Calculated properties

AuAlS2 [P3m1, #156] by HSE → hole mass (harmonic mean over directions) 0.542 m_e
KCd2InSe4 [I-42m, #121] by GGA-PBEsol (remark: doubtful: it relaxed to a cell whose proportions differ from the given one's by over 8%) → hole mass (harmonic mean over directions) 0.357 m_e, shear modulus (Hill average) 6.16 GPa, Young's modulus (Hill average) 17.33 GPa, Poisson's ratio (Hill average) 0.406, longitudinal speed of sound in a polycrystal 2.886 km/s
Be2Mg2STe3 [Pmm2, #25] by GGA-PBEsol → hole mass (harmonic mean over directions) 0.388 m_e, shear modulus (Hill average) 19.41 GPa, Young's modulus (Hill average) 51.78 GPa, Poisson's ratio (Hill average) 0.334, longitudinal speed of sound in a polycrystal 4.391 km/s
GeHfO3 [Pm-3m, #221], at p = 6 GPa by HSE (remark: doubtful) → hole mass (harmonic mean over directions) 1.483 m_e
α-tin monoselenide [Pnma, #62] by r2SCAN+rVV10 → hole mass (harmonic mean over directions) 0.316 m_e, median energy of the optical transitions 3.133 eV; vs expt.: hole mass 0.15 m_e (orthorhombic, distorted NaCl)
RaCaScPO6 [F-43m, #216] by HSE (remark: doubtful) → hole mass (harmonic mean over directions) 1.587 m_e
GaTaO4 (gallium tantalate) [Cmmm, #65] by TASK → hole mass (harmonic mean over directions) 1.718 m_e
PSF3 [Pmn21] by vdW-DF-cx → hole mass (harmonic mean over directions) 2.422 m_e
Pb4GaNbO8 [Cmmm, #65], at p = 2 GPa by GGA-PBEsol → hole mass (harmonic mean over directions) 0.419 m_e
Li2Ga2SeTe3 [C2] by GGA-PBEsol → hole mass (harmonic mean over directions) 0.341 m_e, shear modulus (Hill average) 13.75 GPa, Young's modulus (Hill average) 36.00 GPa, Poisson's ratio (Hill average) 0.309, longitudinal speed of sound in a polycrystal 3.280 km/s
HgZn3Se3Te [P3m1, #156] by r²SCAN → hole mass (harmonic mean over directions) 0.218 m_e
Cs2Cu2HfSe4 [C2, #5] by r²SCAN (remark: doubtful: the gap is so narrow that the bands may be inverted) → hole mass (harmonic mean over directions) 1.786 m_e